Simulation summary

When Ca4Cu8GaGeAs6 (I-42m, No. 121) is calculated with r2SCAN meta-GGA, the unit cell volume (Z = 2) is 695.1 Å³.
We ran r²SCAN+D3(BJ) on copper and found that its unit cell volume is 44.61 Å³ and its number of atoms in the cell is 4.
When Sn2Si2CGe3 (Pmm2, No. 25) is calculated with HISS, the unit cell volume (8 atoms) is 167.1 Å³.
When InAlSb2 (F-43m) is calculated with MACE-MPA-0+D3(BJ) (machine-learned potential), the unit cell volume is 2025 Å³ and the number of formula units Z is 16.
When antifluorite dipotassium telluride is calculated with DFT (PBE), the unit cell volume (Z = 4) is 557.7 Å³.
We ran r2SCAN meta-GGA on Ni7RhAs7Se8S (P1, No. 1) and found that its unit cell volume is 403.4 Å³ and its number of formula units Z is 1.
When NbRh7 (Fm-3m) is calculated with rev-vdW-DF2, the unit cell volume is 453.4 Å³ and the number of formula units Z is 4.
We ran DFT (PBEsol) on LaY4AlO9 (Cm, No. 8) and found that its unit cell volume (30 atoms) is 405.1 Å³.
We ran PBE+D3(BJ) on CdTeMoO6 (P-421m) and found that its unit cell volume (Z = 2) is 254.7 Å³.
When Ni3Sn-type lanthanum trialuminide is calculated with HSE06+D3, the unit cell volume (Z = 2) is 168.2 Å³.
We ran DFT (PBEsol) on Ti2WMoSi4 (Pmm2, No. 25) and found that its unit cell volume is 114.6 Å³, its number of formula units Z is 1 and its volume per atom is 14.33 Å³.
We ran r2SCAN meta-GGA on Ca2LaMg2In2 (R-3m, No. 166) and found that its unit cell volume (hexagonal axes, Z = 3) is 625.6 Å³.
We ran DFT (PBEsol) on Na2LiVH6 (Fm-3m, No. 225) and found that its unit cell volume (40 atoms) is 402.7 Å³.
When NaReN2 (P-6m2, No. 187) is calculated with r2SCAN meta-GGA, the unit cell volume is 41.92 Å³ and the number of formula units Z is 1.
When Mg2Sc2Pd3Pt9 (Fmm2, No. 42) is calculated with r2SCAN meta-GGA, the unit cell volume (64 atoms) is 988.5 Å³.
When Sn3Si (P3m1) is calculated with GFN1-xTB (tight binding), the unit cell volume is 369.9 Å³, the number of formula units Z is 3 and the volume per atom is 30.83 Å³.
We ran optB88-vdW on ZnRh (Pm-3m, No. 221) and found that its unit cell volume is 27.54 Å³ and its number of atoms in the cell is 2.
When Fe2Ge (Pbcm) is calculated with r2SCAN meta-GGA, the unit cell volume (Z = 4) is 152.2 Å³.
When Li3AgBr3I (Cm, No. 8) is calculated with HSE06 hybrid DFT, the unit cell volume is 451.4 Å³ and the number of atoms in the cell is 16.
When RuO(NO3)2 (P21/c) is calculated with r²SCAN+rVV10, the unit cell volume is 244.6 Å³ and the number of atoms in the cell is 20.
When Cs2PtI2Br2 (Pmm2, No. 25) is calculated with TM, the unit cell volume (Z = 1) is 312.0 Å³ and the volume per atom is 44.57 Å³.
When CsRbAgBi (P21/m, No. 11) is calculated with DFT (PBEsol), the unit cell volume (Z = 2) is 320.8 Å³.
We ran PET-OMat-S (machine-learned potential) on Nb2MoW (Ama2) and found that its unit cell volume is 278.9 Å³ and its number of atoms in the cell is 16.
When kotulskite (PdTe) (P63/mmc) is calculated with MACE-MPA-0 (machine-learned potential), the unit cell volume is 89.61 Å³, the number of formula units Z is 2 and the volume per atom is 22.40 Å³.